Fe4Ni5Pt (C2/m) | r2SCAN | plasma frequency ωp: 5.56 eV | rms electron group velocity at EF: 4.74 ×10⁵ m/s | bulk resistivity × electron mean free path: 10.8 ×10⁻¹⁶ Ω m² | minimum plasma frequency: 5.31 eV | plasma frequency along the direction where it is highest: 5.84 eV | ρλ product along the best axis: 9.86 ×10⁻¹⁶ Ω m²
monoclinic LaCo₂Sn₂ (C2/m) | r2SCAN | plasma frequency ωp: 1.96 eV | rms electron group velocity at EF: 2.46 ×10⁵ m/s | bulk resistivity × electron mean free path: 34.4 ×10⁻¹⁶ Ω m² | minimum plasma frequency: 1.41 eV | plasma frequency along the direction where it is highest: 2.56 eV | ρλ product along the best axis: 21.9 ×10⁻¹⁶ Ω m²
orthorhombic Y₇SiS₅ (Cmcm) | r2SCAN | plasma frequency ωp: 2.40 eV | rms electron group velocity at EF: 3.19 ×10⁵ m/s | bulk resistivity × electron mean free path: 29.4 ×10⁻¹⁶ Ω m² | minimum plasma frequency: 2.00 eV | plasma frequency along the direction where it is highest: 2.64 eV | ρλ product along the best axis: 26.3 ×10⁻¹⁶ Ω m²
tetragonal Hf₂Rh₂Sn (P4/mbm) | r2SCAN | plasma frequency ωp: 3.21 eV | rms electron group velocity at EF: 5.43 ×10⁵ m/s | bulk resistivity × electron mean free path: 28.1 ×10⁻¹⁶ Ω m² | minimum plasma frequency: 2.67 eV | plasma frequency along the direction where it is highest: 4.08 eV | ρλ product along the best axis: 19.1 ×10⁻¹⁶ Ω m²
rhombohedral BaPdAg₂In₄ (R3̄m) | r2SCAN | plasma frequency ωp: 4.98 eV | rms electron group velocity at EF: 7.64 ×10⁵ m/s | bulk resistivity × electron mean free path: 16.1 ×10⁻¹⁶ Ω m² | minimum plasma frequency: 1.99 eV | plasma frequency along the direction where it is highest: 5.93 eV | ρλ product along the best axis: 11.7 ×10⁻¹⁶ Ω m²
CsPdPu2S4 (Cmcm) | r2SCAN | plasma frequency ωp: 1.07 eV | rms electron group velocity at EF: 1.45 ×10⁵ m/s | bulk resistivity × electron mean free path: 74.1 ×10⁻¹⁶ Ω m² | minimum plasma frequency: 0.19 eV | plasma frequency along the direction where it is highest: 1.72 eV | ρλ product along the best axis: 30.9 ×10⁻¹⁶ Ω m²
YRh2Si2 (I4/mmm) | r2SCAN | plasma frequency ωp: 4.33 eV | rms electron group velocity at EF: 5.09 ×10⁵ m/s | bulk resistivity × electron mean free path: 15.3 ×10⁻¹⁶ Ω m² | minimum plasma frequency: 3.76 eV | plasma frequency along the direction where it is highest: 5.28 eV | ρλ product along the best axis: 10.9 ×10⁻¹⁶ Ω m²
orthorhombic ZrGaGe (Cmcm) | r2SCAN | plasma frequency ωp: 4.85 eV | rms electron group velocity at EF: 6.45 ×10⁵ m/s | bulk resistivity × electron mean free path: 14.5 ×10⁻¹⁶ Ω m² | minimum plasma frequency: 3.85 eV | plasma frequency along the direction where it is highest: 5.30 eV | ρλ product along the best axis: 11.5 ×10⁻¹⁶ Ω m²